Calculated properties

IrCo2Ag (space group P4/mmm, tetragonal) by PET-OMat-S (machine-learned potential) → volume of the unit cell (Z = 1) 54.61 Å³
Sc3Pt2In (space group P4/mmm, tetragonal) by r2SCAN-L → volume of the conventional unit cell 117.0 Å³, number of atoms in the cell 6
Mg3Pb4S3Se4 (space group R3m, rhombohedral) by PBEsol → volume of the unit cell (hexagonal axes, Z = 3) 992.9 Å³
Ce2(CN2)3 (space group C2/m, monoclinic) by r2SCAN+rVV10 → cell volume 315.5 Å³, number of atoms in the cell 22
Mg2BN2Br (space group C2/c) by HSE06 → volume of the unit cell 370.8 Å³, number of atoms in the cell 24
ordered Sn0.125Ge0.625Si0.25 (space group I-4, tetragonal) by GFN1-xTB (tight binding) → unit-cell volume (16 atoms) 390.4 Å³
Si2CGe (space group P3m1, trigonal) by LAK → volume of the unit cell 62.64 Å³, number of atoms in the cell 4
V3O7 (space group Cc, monoclinic) by r2SCAN+U → cell volume V 403.2 Å³, number of formula units Z 4
Tl2MgSnTe4 (space group I-42m, tetragonal) by r2SCAN+rVV10 → cell volume V 523.8 Å³, number of atoms in the cell 16
SnGe4C (space group Cm, monoclinic) by PBEsol → cell volume V (Z = 4) 495.8 Å³
ordered Hg0.2Cd0.8Te (space group I-4, tetragonal) by r2SCAN+rVV10 → unit-cell volume 693.4 Å³, number of atoms in the cell 20
Ta7Nb5 (space group Immm, orthorhombic) by r2SCAN → cell volume 433.2 Å³, number of atoms in the cell 24
C13H14N2O3 (space group P-1, triclinic) by r2SCAN+rVV10 → volume of the conventional unit cell 574.1 Å³, number of atoms in the cell 64, volume per atom 8.970 Å³
Ni3PtSi4 (space group Pm, monoclinic) by PET-MAD-S 1.6 (machine-learned potential) → unit cell volume 102.0 Å³, number of atoms in the cell 8
BaNiN (space group Pbcm, orthorhombic) by r2SCAN → conventional cell volume (24 atoms) 485.0 Å³
Ba2GdCu2CoO7 (space group Pmmm, orthorhombic) by r2SCAN+U → cell volume V 175.2 Å³, number of atoms in the cell 13